We ran r2SCAN+rVV10 on Hg4MoO5 (P2/c) and found that its net moment is 0.00 μB per atom.
When Nb5Se2S2 (C2/m, #12) is calculated with r2SCAN, the net moment is 0.00 μB per atom.
We ran r2SCAN on Mn3Co13 (Cmm2, #35) and found that its net moment is 1.87 μB per atom.
When BaLaMn2S5 (P4/mmm, #123) (at 8 GPa) is calculated with PBEsol+SOC, the net moment is 0.72 μB per atom.
We ran r2SCAN+U on BaSr3Mo4O12 (P4/nmm) and found that its net moment is 0.00 μB per atom.
We ran r2SCAN on Li4WO5 (I4, #79) and found that its net moment is 0.00 μB per atom.
We ran r2SCAN on Mn2Au3Zn (Cmmm, #65) and found that its net moment is 0.74 μB per atom.
We ran r2SCAN+rVV10 on Cu2GeTe2S (Cc, #9) and found that its net moment is 0.00 μB per atom.
When InAlN2 (P3m1, #156) is calculated with HSE06, the net moment is 0.00 μB per atom.
When cryolite-type potassium hexafluoroyttrate (P21/c, #14) is calculated with r2SCAN, the net moment is 0.00 μB per atom.
We ran r2SCAN on rhombohedral Cr2S3 (R-3) and found that its net moment is 0.00 μB per atom.
We ran LDA on platinum manganese (MnPt) (P4/mmm, #123) (remark: in its own antiferromagnetic order) and found that its net moment is 0.00 μB per atom.
We ran r2SCAN+rVV10 on NiAsS3 (C2/m, #12) and found that its net moment is 0.00 μB per atom.
When Zn11Pb (I41/amd, #141) is calculated with r2SCAN, the net moment is 0.00 μB per atom.
When Ba2BiMgO6 (Fm-3m, #225) is calculated with r2SCAN, the net moment is 0.10 μB per atom.
When Cs4SrHgF8 (P4/mbm, #127) is calculated with r2SCAN, the net moment is 0.00 μB per atom.
We ran r2SCAN on MgLa2CrO6 (R-3) (-1.6% biaxial strain in the (0001) plane) and found that its net moment is 0.20 μB per atom.
When CdNi2F6 (P42/mnm, #136) is calculated with r2SCAN+U, the net moment is 0.00 μB per atom.
We ran r2SCAN on NaNpPd2P2 (P-3m1) and found that its net moment is 0.00 μB per atom.
When BaMn3Co8Ge3As2 (P4/nmm, #129) is calculated with r2SCAN (remark: the magnetic order is undecided), the net moment is 0.95 μB per atom.
When Co4Ga3Ge (P4/mmm, #123) is calculated with LDA, the net moment is 0.14 μB per atom.
When Sc12Fe6Sn (Im-3, #204) is calculated with r2SCAN, the net moment is 0.41 μB per atom.
When strontium iron niobate (Sr2FeNbO6) (C2/m, #12) is calculated with r2SCAN (remark: not the ground state), the net moment is 0.50 μB per atom.
When a (010) slab of Ca2MnBiO6 (C2/m, #12) (11.1 Å film) is calculated with HSE06 (remark: not the ground state), the net moment is 0.30 μB per atom.